Computed values

PdCuAg$_2$ in Pmma, #51 by r²SCAN => absorptive part ε$_2$ of the interband dielectric function averaged from 800 to 2500 nm 18
TaO in P4/nmm by PBEsol => DOS within ~0.2 eV of E$_F$ 0.598 states/eV per atom, mean carrier speed at the Fermi energy 4.298 10⁵ m/s